{"formula": "K₄Pu₃Se₈Tl", "sg": "R3̄m", "xc": "r2SCAN+rVV10", "density of states at the Fermi energy including spin-orbit interaction [per eV per atom]": 0.82}
{"formula": "Co₂Pt₃Ti₄", "sg": "P3̄m1", "xc": "r2SCAN", "density of states at the Fermi energy including spin-orbit interaction [per eV per atom]": 0.54, "cohesive energy including spin-orbit coupling [eV atom⁻¹]": 5.49}